First-principles data

When AtBr3Mg2 (P-3m1) is calculated with r2SCAN+rVV10, the electron effective mass is 0.27 m0.

When Ba2Ga4Pd3Zn (P-4m2) is calculated with DFT-r2SCAN, the small-sphere absorption in water over the 400–700 nm range is 28 μm²/μm³ and the small-sphere absorption in water over the 700–1350 nm range is 4.9 μm²/μm³.